rhombohedral Ba10N5Cl4F [#166]
functional: r2SCAN+rVV10
energy above the ground-state hull: 1 meV atom⁻¹
E_coh: 4.35 eV per atom
crystal density: 5.07 g cm⁻³

NbCuNi6 [Cmmm], at 4 GPa
functional: PET-OMat-S (machine-learned potential)
average volume per atom: 11.5 Å³/atom

orthorhombic intermetallic Ti2TaPt5 (100) [#72]
functional: r²SCAN
work function φ: 4.18 eV

monoclinic intermetallic Sr2Ca3Zn2 [#12]
functional: r²SCAN
crystal density: 2.77 g cm⁻³

tetragonal intermetallic Ti3Tc2Ag [#123]
functional: r²SCAN
E_form: -0.40 eV per atom

In0.1875Al0.375Ga0.4375N/InGaN (In content 6.25%) heterojunction, strained to GaN (0001)
functional: HSE06 + spin-orbit coupling
remark: this method failed a lab check: barrier for holes
valence band step from In0.0625Ga0.9375N to In0.1875Al0.375Ga0.4375N: -0.155 eV

tetragonal intermetallic V2Rh3In [#123]
functional: r²SCAN
d ln μ/d ln V of the magnetic moment μ: 2.08
bulk modulus: 203 GPa

orthorhombic Cs3RbOCl2 [#71]
functional: r2SCAN+rVV10
Cs 5p electron count per atom (filled states): 5.9
occupied Cs 5p band center relative to the valence band maximum: -9.74 eV
Rb 4p electron count per atom (filled states): 6.0
occupied Rb 4p band center relative to the valence band maximum: -11.92 eV
O 2p electron count per atom (filled states): 5.5
occupied O 2p band center relative to the valence band maximum: -0.91 eV

hexagonal intermetallic CaNi3Al2 [#191], under 4 GPa
functional: r²SCAN
frequency of the lowest Γ-point optical mode (negative values denote imaginary frequencies): 25.77 cm-1

orthorhombic ordered Rb0.5Li0.5TlSe [#26]
functional: r2SCAN+rVV10
Li quadrupolar coupling constant CQ (absolute value): 0.253 MHz
highest-frequency Li NQR line: 0.127 MHz

I-42d copper aluminum disulfide (103) covered by P4_2/mnm molybdenum dioxide (100)
functional: r2SCAN+rVV10
remark: this method failed a lab check: work of separation
ideal work of separation: 1.59 J/m^2

orthorhombic TlPuTeO6 [#46]
functional: r2SCAN+U
Tl 6s electron count per atom (filled states): 1.9
occupied Tl 6s band center relative to the valence band maximum: -2.88 eV
Tl 6p electron count per atom (filled states): 0.4
occupied Tl 6p band center relative to the valence band maximum: -2.56 eV
Pu 6d electron count per atom (filled states): 1.6
occupied Pu 6d band center relative to the valence band maximum: -3.38 eV

orthorhombic intermetallic V3Ag2 [#69]
functional: HSE
calculated band gap: 0.00 eV

monoclinic intermetallic Zr2Pd3Au4 [#12]
functional: r²SCAN
DOS at the Fermi level (SOC included): 0.34 per eV per atom

monoclinic Sr2GaGeN [#11]
functional: r²SCAN
average Bader charge of Sr: 1.43 e
average Bader charge of Ga: 0.30 e
average Bader charge of Ge: -1.34 e
average Bader charge of N: -1.81 e

α-FeSi2/zinc sulfide (001) interface
functional: r2SCAN with HSE06 band edges
remark: this method failed a lab check: a barrier's change between two contacts on one III–V crystal; this method failed a lab check: a barrier's change between two nitrides or other such compounds on Si or Ge
Ec − EF at the interface: 1.48 eV
EF − Ev at the interface: 1.88 eV

monoclinic Y6SnSi2Te3 [#12]
functional: r2SCAN+rVV10
shortest Y–Si bond length: 2.88 Å
shortest Y–Sn bond length: 3.01 Å
shortest Y–Te bond length: 3.09 Å

Y8SnGe3Te4 [R-3m]
functional: r2SCAN+rVV10
DOS at the Fermi level (SOC included): 0.13 per eV per atom

monoclinic C8H3F2MnO5 [#14]
functional: r2SCAN+rVV10
Vzz at the Mn nucleus: -2.63 ×10²¹ V/m²
ηQ(Mn): 0.40
Mn quadrupolar coupling constant CQ (absolute value): 21.0 MHz
highest-frequency Mn NQR line: 6.12 MHz

monoclinic intermetallic La8Co4In [#12]
functional: r²SCAN
stiffness matrix element C46: -0.8 GPa

orthorhombic Zn2BeSi3N6 [#33]
functional: HSE
net spin moment: 0.00 μB/atom

rhombohedral strontium copper arsenide SrCu4As2 [#166]
functional: r²SCAN
remark: has imaginary modes
min. phonon freq. (imag. as negative): -44 cm-1
maximum phonon wavenumber: 220 cm-1

monoclinic zirconium titanium palladium antimonide ZrTi2Pd4Sb4 [#6]
functional: r²SCAN
stiffness matrix element C46: 0.9 GPa

cubic Zn4P6ON12 [#217], N antisite on the Zn site
functional: r2SCAN with HSE06 band edges
(-/2-) CTL above the VBM: 3.54 eV
(-/2-) CTL below the CBM: 1.09 eV
(2-/3-) CTL above the VBM: 4.62 eV
(2-/3-) CTL below the CBM: 0.02 eV

rhombohedral rubidium platinum neptunium oxide Rb2PtNp3O12 [#166]
functional: r2SCAN+U
magnetic polarization J: 0.037 T

monoclinic intermetallic CoNi2 [#12]
functional: r²SCAN
m(Co): 2.02 μB

monoclinic Ti8C2N [#12]
functional: r²SCAN
ρλ product along the least favorable axis: 21.6 ×10⁻¹⁶ Ω m²

monoclinic Sc3B4C [#12]
functional: r²SCAN
crystal density: 3.73 g cm⁻³
formation energy ΔEcp relative to the most competing phases: 41 meV atom⁻¹
E_coh: 6.34 eV per atom
DOS at the Fermi level: 0.30 per eV per atom

orthorhombic lanthanum cobalt oxide La3CoO6 [#36]
functional: r2SCAN+U
lattice vibrational free energy at 50 K: 52 meV atom⁻¹
lattice vibrational free energy at 100 K: 50 meV atom⁻¹
lattice vibrational free energy at 200 K: 37 meV atom⁻¹
lattice vibrational free energy at 298 K: 17 meV atom⁻¹
lattice vibrational free energy at 600 K: -86 meV atom⁻¹
lattice vibrational free energy at 1000 K: -280 meV atom⁻¹

monoclinic silver lead plutonium oxide AgPbPuO5 [#15]
functional: r2SCAN+U
abs(m_spin) on Pu (SOC): 1.04 μB

hexagonal nickel copper germanide Ni5CuGe3 [#193]
functional: r²SCAN
Ge quadrupolar coupling constant CQ (absolute value): 37.3 MHz
highest-frequency Ge NQR line: 6.20 MHz

orthorhombic yttrium oxyfluoride [#61]
functional: r²SCAN
incompressibility: 144 GPa